Computed values

Compound, Space group, Case, Method, Result
PtNi5, "P4/mmm, #123", "(101)-oriented surface, 12.5 Å thick film", LDA, electronic DOS in a window of about ±0.2 eV centered on the Fermi energy 1.793 states/eV per atom; spin polarization P close to the Fermi level -74.51 %; max. atomic spin moment ms 0.800 μ_B
RuGe, "Pnma, #62", -, AM05, electronic DOS in a window of about ±0.2 eV centered on the Fermi energy 0.843 states/eV per atom
BaPdP, I41md, "(100) surface, 10.9 Å film", r2SCAN, electronic DOS in a window of about ±0.2 eV centered on the Fermi energy 0.644 states/eV per atom
Mg3LaY2Ag3, Amm2, -, PBEsol+SOC, electronic DOS in a window of about ±0.2 eV centered on the Fermi energy 0.854 states/eV per atom